First-principles data

## MgZrN2 in I41/amd
r2SCAN with HSE06 band edges results
p type limit above valence band: 1.23 eV
n type limit below conduction band: -0.59 eV

## Cu4P10Sn in R3m, #160
r2SCAN with HSE06 band edges results
p type limit above valence band: 0.07 eV
n type limit below conduction band: -0.66 eV

## Bi14O36Se5 in C2, #5
r2SCAN with HSE06 band edges results
p type limit above valence band: 1.81 eV

## BaCl2·H2O in Pnma, #62
r2SCAN with HSE06 band edges results
remark: only lower bounds
p type limit above valence band: 0.84 eV

## calcium zinc oxysulfide in P6_3mc, #186
r2SCAN with HSE06 band edges results
p type limit above valence band: 0.38 eV
n type limit below conduction band: 0.55 eV

## zinc tungstate in P2/c, #13
r2SCAN with HSE06 band edges results
p type limit above valence band: 1.57 eV
n type limit below conduction band: 0.00 eV

## Ca2PdO4 in Pbam
r2SCAN with HSE06 band edges results
remark: only lower bounds
p type limit above valence band: 0.65 eV
n type limit below conduction band: 0.07 eV

## stannite-type CuGaS4Zn2
r2SCAN with HSE06 band edges results
p type limit above valence band: 0.39 eV
n type limit below conduction band: 0.85 eV

## CaO6Sr2W in P2_1/c, #14
r2SCAN with HSE06 band edges results
remark: only lower bounds
p type limit above valence band: 1.59 eV
n type limit below conduction band: -0.04 eV

## BaCu4S3 in Cmcm, #63
r2SCAN with HSE06 band edges results
remark: The perfect crystal gains by a distortion that a defect or a carrier set off in another calculation, so it is probably unstable at 0 K, and these numbers are for the undistorted form
p type limit above valence band: -0.68 eV
n type limit below conduction band: 0.57 eV

## CuHg2AlSe4 in I-4
r2SCAN+rVV10 with HSE06 band edges results
p type limit above valence band: 0.18 eV
n type limit below conduction band: -0.04 eV

## 15R-zinc sulfide
r2SCAN with HSE06 band edges results
p type limit above valence band: -0.37 eV
n type limit below conduction band: 0.19 eV